DFT results

1. ordered GeBr1.5Cl0.5 (C2/m): r2SCAN+rVV10 distance to the convex hull 26 meV atom⁻¹, cohesive energy Ec 2.95 eV per atom, D_calc 3.95 g cm⁻³
2. Gd2Te4O11 (C2/c): r²SCAN distance to the convex hull 0.0 meV atom⁻¹, cohesive energy Ec 4.81 eV per atom, D_calc 6.56 g cm⁻³, formation energy with SOC -1.949 eV per atom
3. KBrCl (C2/m): r2SCAN+rVV10 distance to the convex hull 16 meV atom⁻¹, cohesive energy Ec 2.76 eV per atom, D_calc 2.61 g cm⁻³
4. K3NaIrO6 (R-3c): r²SCAN distance to the convex hull 23 meV atom⁻¹, cohesive energy Ec 3.82 eV per atom, D_calc 4.10 g cm⁻³, formation energy with SOC -1.302 eV per atom
5. K2AcSbTe4 (P2/m): r2SCAN+rVV10 distance to the convex hull 29 meV atom⁻¹, cohesive energy Ec 3.47 eV per atom, D_calc 5.10 g cm⁻³, formation energy with SOC -1.148 eV per atom
6. RuP3O9 (C2/c): r²SCAN distance to the convex hull 16 meV atom⁻¹, cohesive energy Ec 5.23 eV per atom, D_calc 3.46 g cm⁻³
7. LiCuMnCl4 (Imma): r2SCAN+U distance to the convex hull 14 meV atom⁻¹, D_calc 3.18 g cm⁻³
8. RbIn5Br6 (C2/m): r2SCAN+rVV10 distance to the convex hull 72 meV atom⁻¹, cohesive energy Ec 2.79 eV per atom, D_calc 4.38 g cm⁻³
9. KPuTe4 (P4/nbm): r2SCAN+rVV10 distance to the convex hull 0.0 meV atom⁻¹, cohesive energy Ec 3.44 eV per atom, D_calc 6.41 g cm⁻³, formation energy with SOC -0.977 eV per atom
10. Ba3SiI2 (Fddd): r2SCAN+rVV10 distance to the convex hull 0.0 meV atom⁻¹, cohesive energy Ec 3.74 eV per atom, D_calc 4.43 g cm⁻³, formation energy with SOC -1.336 eV per atom
11. MnGa2Se2S2 (C2): r²SCAN distance to the convex hull 4 meV atom⁻¹, cohesive energy Ec 3.69 eV per atom, D_calc 4.20 g cm⁻³
12. MgNi2Fe3Sb(PO4)6 (P1): r2SCAN+U distance to the convex hull 76 meV atom⁻¹, D_calc 3.71 g cm⁻³, formation energy with SOC -2.155 eV per atom
13. NaSrPaO4 (Imma): r²SCAN distance to the convex hull 93 meV atom⁻¹, cohesive energy Ec 6.13 eV per atom, D_calc 5.21 g cm⁻³, formation energy with SOC -3.199 eV per atom
14. Cd3SeF4 (Cc): r²SCAN distance to the convex hull 56 meV atom⁻¹, cohesive energy Ec 3.16 eV per atom, D_calc 5.77 g cm⁻³
15. In3AsO7 (C2221): r²SCAN distance to the convex hull 25 meV atom⁻¹, cohesive energy Ec 4.41 eV per atom, D_calc 7.06 g cm⁻³
16. SrSnOSe (Pnma): r2SCAN+rVV10 distance to the convex hull 116 meV atom⁻¹, cohesive energy Ec 4.57 eV per atom, D_calc 5.21 g cm⁻³, formation energy with SOC -1.825 eV per atom